crystal, space group, experimental value, functional, HSE06 refractive index, optical birefringence from the HSE06 hybrid functional
α-O5V2, No. 59, refractive index = 2.42, "HSE06, on the structure from r2SCAN+U, of the electrons alone, at long wavelengths", 2.124, 0.431
CdO4Sc2, No. 62, -, "HSE06, on the structure from r2SCAN, of the electrons alone, at long wavelengths", 2.090, 0.057
GeO3Sr, No. 221, -, "HSE06, on the structure from r2SCAN, of the electrons alone, at long wavelengths", 2.001, 0.000